Formula  Space group  Functional  Remark  Result
huntite-type TbCr3(BO3)4  -  HSE06  4f moments left out  largest magnitude of the magnetisation integrated over one Cr-centred atomic sphere 2.46 μ_B
TlMnO3  C2/c, No. 15  HSE06  -  largest magnitude of the magnetisation integrated over one Mn-centred atomic sphere 3.34 μ_B
LaNiSn3  I4mm, No. 107  r²SCAN  -  density of electronic states at εF 0.26 per eV per atom
Sb2TeS2  R3m  r2SCAN+rVV10  -  computed bandgap 0.80 eV